zinc-blende GaN (F-43m) was studied in PBE+D3, where its cell volume (8 atoms) equals 93.44 Å³.
Within r2SCAN+rVV10, Hf2TeSe (P-6m2) is found to have a cell volume of 84.32 Å³ and a number of formula units Z of 1.
PbCl2 (Fm-3m) was studied in PET-OMat-S (machine-learned potential), where its volume of the unit cell equals 352.3 Å³ and its number of atoms in the cell equals 12.
Ga6GdNa (P4/mmm) was studied in MACE-MPA-0 (machine-learned potential), where its unit-cell volume equals 156.9 Å³, its number of formula units Z equals 1 and its volume per atom equals 19.62 Å³.
Within PET-MAD-S 1.6 (machine-learned potential), LaCsO2 (R3m) is found to have a unit cell volume (hexagonal axes, 12 atoms) of 253.6 Å³.
AlB2-type magnesium diboride (P6/mmm) was studied in PET-OMAD-S (machine-learned potential), where its unit cell volume (3 atoms) equals 28.44 Å³.
RuAuTe4 (P2/m) was studied in r2SCAN+rVV10, where its unit-cell volume equals 158.0 Å³ and its number of formula units Z equals 1.
Within DFT-r2SCAN, InAgAu2 (P4/mmm) (remark: doubtful: it relaxed to a cell whose proportions differ from the given one's by over 8%) is found to have a unit cell volume of 73.73 Å³ and a number of atoms in the cell of 4.
Within DFT-PBEsol, C15 LaPt2 (Fd-3m) is found to have a unit cell volume of 464.4 Å³, a number of formula units Z of 8 and a volume per atom of 19.35 Å³.
Within r2SCAN+U, FePa2O6 (P42/mnm) is found to have a cell volume V of 257.2 Å³ and a number of atoms in the cell of 18.
Within PBE+U, Sn3CrRbO8 (Cm) is found to have a unit cell volume of 360.4 Å³, a number of formula units Z of 2 and a volume per atom of 13.86 Å³.
Within DFT-r2SCAN, AlIrSr (Pbcm) is found to have a conventional cell volume (12 atoms) of 266.4 Å³ and a volume per atom of 22.20 Å³.
Within rev-vdW-DF2, Mo4SSeTe6 (P3m1) is found to have a cell volume of 284.3 Å³ and a number of formula units Z of 1.
Zn4PbTe5 (I-4m2) was studied in DFT-PBEsol, where its volume of the unit cell (20 atoms) equals 618.7 Å³.
h-BN-type ZnO (P63/mmc) was studied in DFT-r2SCAN, where its conventional cell volume (4 atoms) equals 45.28 Å³ and its volume per atom equals 11.32 Å³.
Rb3OI (Pm-3m) was studied in N12, where its unit-cell volume equals 175.1 Å³, its number of atoms in the cell equals 5 and its volume per atom equals 35.02 Å³.